Calculations on the (20-3) surface of Zr4Zn2O (C2/m) with r²SCAN yield a vacuum work function of 3.60 eV.